First-principles data

Pm-3m BaZrO3(100) on P63/mmc LaSeF(10-10); r2SCAN+rVV10; W_sep 0.937 J/m²; shortest interatomic distance across the interface 2.39 Å; interfacial dipole -1.43 eV
Ba8P3NCl4 in R-3m; r2SCAN+rVV10; E_above_hull 39 meV per atom; cohesive energy Ec 4.28 eV per atom; mass density 4.23 g/cm^3
C6H2Br2N2O in P212121, at 1 GPa; SOGGA11; conduction-band effective mass 5.07 m₀
pyrochlore lutetium stannate; DFT (r2SCAN); E_above_hull 0.0 meV per atom; cohesive energy Ec 5.98 eV per atom; mass density 8.50 g/cm^3; DFT+SOC formation energy -2.785 eV per atom